An O-site vacancy (V_O) in orthorhombic LaOS (Cmce, no. 64) (growth conditions most conducive to defect formation) was studied in r²SCAN with HSE06 band edges, where its formation energy with Fermi level at valence band top (charge +2) equals 1.63 eV, its formation energy with Fermi level at valence band top (charge +1) equals 2.50 eV and its formation energy with Fermi level at valence band top (charge 0) equals 2.17 eV.